{"formula": "FeB-type HfB (2 1 0)", "sg": "Pnma, no. 62", "xc": "LDA", "surface energy per unit area [J m-2]": 2.9}
{"formula": "MgNbO3", "sg": "P-3c1", "case": "(10-10) surface", "xc": "r2SCAN", "surface energy per unit area [J m-2]": 1.8}
{"formula": "Ca2ScSbO6 (1 1 -1)", "sg": "P21/c, no. 14", "xc": "r2SCAN", "surface energy per unit area [J m-2]": 1.4}
{"formula": "Ge3SiO8", "sg": "P3221", "case": "(01-11) surface", "xc": "r2SCAN", "surface energy per unit area [J m-2]": 1.6}
{"formula": "CsZn2Bi2", "sg": "I4/mmm", "case": "(103) surface", "xc": "r2SCAN", "surface energy per unit area [J m-2]": 0.3}
{"formula": "Ga2Te3 (0 0 1)", "sg": "I-4, no. 82", "xc": "r²SCAN+rVV10", "remark": "may be polar", "surface energy per unit area [J m-2]": 0.3}
{"formula": "Ti2Cr3Si (20-23)", "sg": "P63/mmc, no. 194", "case": "non-spin-polarized", "xc": "r2SCAN", "surface energy per unit area [J m-2]": 2.9}
{"formula": "Na2Mg3Pb2", "sg": "P-42c", "case": "(112) surface", "xc": "r2SCAN", "surface energy per unit area [J m-2]": 0.4}
{"formula": "CsHg2Bi", "sg": "Pnma", "case": "(111) surface", "xc": "r2SCAN", "remark": "perhaps lowered by a distortion", "surface energy per unit area [J m-2]": 0.2}
{"formula": "Cs4ZnP2 (10-17)", "sg": "R-3m, no. 166", "xc": "r²SCAN+U", "surface energy per unit area [J m-2]": 0.2}
{"formula": "BiGaO3 (1 0 1)", "sg": "Pcca, no. 54", "xc": "r2SCAN", "surface energy per unit area [J m-2]": 0.7}
{"formula": "BaSrRhGe (11-20)", "sg": "R3m, no. 160", "case": "8.6 Å thick", "xc": "r2SCAN", "surface energy per unit area [J m-2]": 0.6}
{"formula": "BaZnOS (1 0 0)", "sg": "Pca21, no. 29", "case": "9.4 Å thick", "xc": "SevenNet-l3i5 (machine-learned potential)", "surface energy per unit area [J m-2]": 0.3}
{"formula": "NaPb2LaSnSe5 (1 2 0)", "sg": "P1, no. 1", "xc": "r2SCAN", "surface energy per unit area [J m-2]": 0.3}
{"formula": "SrHfO3 (1 2 1)", "sg": "Pnma, no. 62", "xc": "r2SCAN", "surface energy per unit area [J m-2]": 1.4}
{"formula": "Sr4Ti3Nb2O15 (01-18)", "sg": "R-3m, no. 166", "xc": "r2SCAN", "surface energy per unit area [J m-2]": 1.2}
{"formula": "V4MoFe (1 0 0)", "sg": "P4/mmm, no. 123", "case": "outermost layer half a layer of V2Fe, subsurface V2Mo", "xc": "r2SCAN", "surface energy per unit area [J m-2]": 2.9}
{"formula": "Sr2HgGe (1 1 0)", "sg": "Fm-3m, no. 225", "case": "8.2 Å thick", "xc": "AM05", "remark": "doubtful: it includes the strain energy of another functional's geometry", "surface energy per unit area [J m-2]": 0.8}
{"formula": "Be2PoTe (1 2 0)", "sg": "Pna21, no. 33", "xc": "r²SCAN+rVV10", "surface energy per unit area [J m-2]": 0.5}
{"formula": "Mo3Al2N (2 1 0)", "sg": "P4132, no. 213", "xc": "r2SCAN", "surface energy per unit area [J m-2]": 2.0}
{"formula": "CoPd5Ge2Si", "sg": "Amm2", "case": "(010) surface", "xc": "r2SCAN", "surface energy per unit area [J m-2]": 1.4}
{"formula": "MgNi2H3 (1 1 0)", "sg": "Cmce, no. 64", "case": "9.9 Å thick", "xc": "PET-OMat-S (machine-learned potential)", "surface energy per unit area [J m-2]": 0.8}
{"formula": "Mg3Sb2Se6 (0 0 1)", "sg": "C2/m, no. 12", "xc": "r2SCAN", "surface energy per unit area [J m-2]": 0.1}
{"formula": "rock-salt CdS (3 1 1)", "xc": "r2SCAN", "surface energy per unit area [J m-2]": 0.5}
{"formula": "CaCu3Pt4O12", "sg": "Im-3", "case": "(301) surface", "xc": "r2SCAN", "remark": "may be polar", "surface energy per unit area [J m-2]": 1.5}
{"formula": "Ca3La2Fe2Nb2As2N6S (0 0 1)", "sg": "I4/mmm, no. 139", "xc": "r2SCAN", "surface energy per unit area [J m-2]": 0.6}
{"formula": "Pd2Cu2Sn (1 0 0)", "sg": "C2/m, no. 12", "case": "12.6 Å thick", "xc": "r2SCAN", "surface energy per unit area [J m-2]": 1.2}
{"formula": "ZnMn4O5 (2 1 0)", "sg": "I-4, no. 82", "xc": "r2SCAN", "surface energy per unit area [J m-2]": 1.1}
{"formula": "Sc3ZrAu4 (1 1 1)", "sg": "Im-3m, no. 229", "xc": "r2SCAN", "surface energy per unit area [J m-2]": 1.4}
{"formula": "SnH4 (3 1 -2)", "sg": "C2/c, no. 15", "xc": "r²SCAN+rVV10", "surface energy per unit area [J m-2]": 0.1}
{"formula": "Er2NiAs2", "sg": "P63/mmc", "case": "(10-14) surface, ending in As over Er", "xc": "r2SCAN", "surface energy per unit area [J m-2]": 1.2}
{"formula": "ZnZrO3 (0001)", "sg": "R-3, no. 148", "xc": "r2SCAN", "surface energy per unit area [J m-2]": 0.6}